Formula; Space group; Functional; Result
GeHfSiTa₂; Pmc2₁, orthorhombic; DFT-PBEsol; volume of the unit cell (Z = 2) 164.1 Å³
Cu2GeO5; P-1; DFT (r2SCAN); "volume of the unit cell (Z = 4) 329.0 Å³; volume per atom 10.28 Å³"
Ba4Zr3S10; I4/mmm; r2SCAN+rVV10; "unit cell volume 891.1 Å³; number of atoms in the cell 34"
AuLaO₂; R-3m, rhombohedral; optB88-vdW; conventional cell volume (hexagonal axes, Z = 3) 235.9 Å³
Al₉EuNi₃; R32, rhombohedral; PBE+U; unit cell volume (hexagonal axes, Z = 6) 1296 Å³
CsRbCoH5; Amm2; DFT (r2SCAN); unit cell volume (32 atoms) 556.8 Å³
GaLa₂MgN; P4/mmm, tetragonal; SevenNet-l3i5 (machine-learned potential); "unit cell volume (5 atoms) 114.4 Å³; volume per atom 22.89 Å³"
tantalum disilicide; Cmcm, orthorhombic; CHGNet 0.3.0 (machine-learned potential); "unit cell volume 179.4 Å³; number of atoms in the cell 12; volume per atom 14.95 Å³"